First-principles data

r2SCAN+rVV10 predicts that the Zr-ended strontium zirconate (010)–sodium(110) interface has an interfacial distance of 2.07 Å.
r2SCAN+rVV10 predicts that the lithium oxide (111)–gold(111) interface has an interfacial distance of 2.51 Å.
r2SCAN+rVV10 predicts that Ni(111) on LiTaO3(11−20) (lithium niobate structure) has an interfacial distance of 1.45 Å.
r2SCAN+rVV10 predicts that Al3Sc(111) on ThO2(111) (fluorite structure) has an interfacial distance of 2.11 Å.